GaMo4Te4Se4 (F-43m), Ga_Te + Te_Ga antisite pair, charge: 0 / DFT (r2SCAN) (remark: ends as another defect, in which an exchanged atom lies far from the site that it was given) / E_f (close antisite pair) 3.14 eV
Cu3GeO2(PO4)2 (P21/m), Cu and Ge on each other's sites, charge: 0 / DFT (r2SCAN) / E_f (close antisite pair) 2.57 eV